Simulation summary

Zr₂CoAl₃ in R3̄m | r2SCAN meta-GGA | reflectivity at 450 nm: 49 % | reflectivity at 550 nm: 50 % | reflectivity at 633 nm: 52 % | reflectivity at 650 nm: 53 %
CaYZnIn in F4̄3m | r2SCAN meta-GGA | reflectivity at 450 nm: 61 % | reflectivity at 550 nm: 56 % | reflectivity at 633 nm: 51 % | reflectivity at 650 nm: 50 %